First-principles data

Calculations on tetragonal Ti$_{2}$VPtN (titanium vanadium platinum nitride) in #123 (-1.5% biaxial strain in (110), no Poisson relaxation) with PBEsol+DMFT yield a coefficient of the T-linear term in the electronic heat capacity of 10.365 mJ/(mol K²).

With PBEsol+DMFT, we obtain for a (100)-oriented surface of tetragonal LaNi$_{2}$BiSb (lanthanum nickel bismuth antimonide) in #129 (film thickness 6.8 Å) a coefficient of the T-linear term in the electronic heat capacity of 11.415 mJ/(mol K²).

With PBEsol+DMFT, we obtain for a (001)-oriented surface of cubic LaRhSi (lanthanum rhodium silicide) in #198 (film thickness 9.5 Å) a coefficient of the T-linear term in the electronic heat capacity of 4.566 mJ/(mol K²).

With PBEsol+DMFT, we obtain for monoclinic Sc$_{3}$CoRh$_{2}$Pt$_{6}$ intermetallic in #12 a coefficient of the T-linear term in the electronic heat capacity of 53.60 mJ/(mol K²).

Calculations on MgNiGaO4 in Imma (-0.5% biaxial strain in the (100) plane) with PBEsol+DMFT yield a coefficient of the T-linear term in the electronic heat capacity of 27.419 mJ/(mol K²).

With PBEsol+DMFT, we obtain for trigonal HfMo$_{4}$Se$_{10}$ (hafnium molybdenum selenide) in #164 a coefficient of the T-linear term in the electronic heat capacity of 14.85 mJ/(mol K²).

With PBEsol+DMFT, we obtain for orthorhombic ScNi$_{2}$Pt$_{2}$Au intermetallic in #44 a coefficient of the T-linear term in the electronic heat capacity of 17.964 mJ/(mol K²).

With PBEsol+DMFT, we obtain for trigonal BaRu$_{2}$O$_{6}$ (barium ruthenium oxide) in #162 (lattice parameters set to CaRu$_{2}$O$_{6}$ values) a coefficient of the T-linear term in the electronic heat capacity of 14.229 mJ/(mol K²).

Calculations on a (11$\bar{2}$0)-oriented surface of rhombohedral Ti$_{2}$CoAl intermetallic in #160 (film thickness 4.3 Å) with PBEsol+DMFT yield a coefficient of the T-linear term in the electronic heat capacity of 22.740 mJ/(mol K²).

Calculations on TaCo2 in Fd-3m (-1.5% biaxial strain in the (001) plane) with PBEsol+DMFT yield a coefficient of the T-linear term in the electronic heat capacity of 16.803 mJ/(mol K²).

With PBEsol+DMFT, we obtain for a cubic Co$_{6}$BSn$_{2}$(111) slab in #225 (film thickness 12.9 Å) a coefficient of the T-linear term in the electronic heat capacity of 68.301 mJ/(mol K²).

With PBEsol+DMFT, we obtain for orthorhombic In$_{2}$CuTiS$_{4}$ (indium copper titanium sulfide) in #38 a coefficient of the T-linear term in the electronic heat capacity of 15.504 mJ/(mol K²).

With PBEsol+DMFT, we obtain for tetragonal Zr$_{2}$FeIn intermetallic in #123 a coefficient of the T-linear term in the electronic heat capacity of 18.776 mJ/(mol K²).

With PBEsol+DMFT, we obtain for tetragonal TiGa$_{2}$ intermetallic in #141 a coefficient of the T-linear term in the electronic heat capacity of 2.358 mJ/(mol K²).

Calculations on rhombohedral MoZrNbN$_{2}$ (molybdenum zirconium niobium nitride) in #160 (lattice parameters set to HfZrNbN$_{2}$ values) with PBEsol+DMFT yield a coefficient of the T-linear term in the electronic heat capacity of 6.065 mJ/(mol K²).

Calculations on Ti4Co2AuIn4 in P2/m with PBEsol+DMFT yield a coefficient of the T-linear term in the electronic heat capacity of 22.46 mJ/(mol K²).

Calculations on monoclinic Ti$_{8}$Zn$_{3}$Pt intermetallic in #12 with PBEsol+DMFT yield a coefficient of the T-linear term in the electronic heat capacity of 26.10 mJ/(mol K²).

With PBEsol+DMFT, we obtain for trigonal Co$_{2}$AlSi$_{2}$ (cobalt aluminum silicide) in #164 (-2% (0001) biaxial strain) a coefficient of the T-linear term in the electronic heat capacity of 3.605 mJ/(mol K²).

With PBEsol+DMFT, we obtain for Fe2Co2Ni in R3m a coefficient of the T-linear term in the electronic heat capacity of 82.15 mJ/(mol K²).

Calculations on tetragonal BaNb$_{4}$O$_{6}$ (barium niobium oxide) in #123 with PBEsol+DMFT yield a coefficient of the T-linear term in the electronic heat capacity of 8.18 mJ/(mol K²).

Calculations on α-cobalt (Co) in #194 (+1% strain applied along the [1$\bar{1}$00] axis) with PBEsol+DMFT yield a coefficient of the T-linear term in the electronic heat capacity of 13.17 mJ/(mol K²). Experiment gives unstrained Co (P63/mmc) a Sommerfeld coefficient of 4.5 mJ/(mol K²).

Calculations on TiHfIn in P4/nmm with PBEsol+DMFT yield a coefficient of the T-linear term in the electronic heat capacity of 7.560 mJ/(mol K²).

Calculations on orthorhombic CoPtNi$_{2}$ intermetallic in #22 with PBEsol+DMFT yield a coefficient of the T-linear term in the electronic heat capacity of 88.72 mJ/(mol K²).

Calculations on orthorhombic VCrW$_{6}$ intermetallic in #47 (1:1 superlattice) with PBEsol+DMFT yield a coefficient of the T-linear term in the electronic heat capacity of 9.864 mJ/(mol K²).